With r2SCAN+U, we obtain for AuCrF3 (P1) a volume of the conventional unit cell of 1054 Å³, a number of formula units Z of 16 and a volume per atom of 13.17 Å³.
Calculations on BeIr<sub>2</sub> (R-3m, rhombohedral) with optB86b-vdW yield a volume of the conventional unit cell (hexagonal axes, 9 atoms) of 113.0 Å³.
Calculations on WSi2C3 (P3m1) with TM yield a volume of the conventional unit cell (Z = 1) of 66.40 Å³.
With LAK, we obtain for Be (P63/mmc) a volume of the conventional unit cell of 15.84 Å³, a number of atoms in the cell of 2 and a volume per atom of 7.920 Å³.
Calculations on Al<sub>4</sub>As<sub>4</sub>SeZn (R3m, rhombohedral) with r²SCAN yield a volume of the conventional unit cell (hexagonal axes) of 685.8 Å³ and a number of formula units Z of 3.
With r²SCAN, we obtain for Bi<sub>2</sub>CCa<sub>6</sub>O (Fm-3m, cubic) a volume of the conventional unit cell of 956.4 Å³ and a number of atoms in the cell of 40.
Calculations on C<sub>6</sub>Ge<sub>2</sub>Ta<sub>5</sub>Ti<sub>2</sub> (P-3m1, trigonal) with r²SCAN yield a volume of the conventional unit cell (Z = 1) of 181.3 Å³.
With r²SCAN, we obtain for In<sub>4</sub>PSb<sub>3</sub> (P-4m2, tetragonal) a volume of the conventional unit cell of 261.3 Å³ and a number of formula units Z of 1.
With RPBE, we obtain for cubic thallium cadmium sulfate a volume of the conventional unit cell (76 atoms) of 1268 Å³ and a volume per atom of 16.69 Å³.
Calculations on GeRuSc (P-62m, hexagonal) with r2SCAN+rVV10 yield a volume of the conventional unit cell of 143.6 Å³ and a number of atoms in the cell of 9.
Calculations on Be<sub>2</sub>BiSb<sub>3</sub>Si<sub>2</sub> (C2, monoclinic) with PET-OMAD-S (machine-learned potential) yield a volume of the conventional unit cell (Z = 2) of 395.6 Å³ and a volume per atom of 24.73 Å³.
Calculations on Cs2Ni3Sn5Bi2 (P6/mmm) with r²SCAN yield a volume of the conventional unit cell (12 atoms) of 378.6 Å³ and a volume per atom of 31.55 Å³.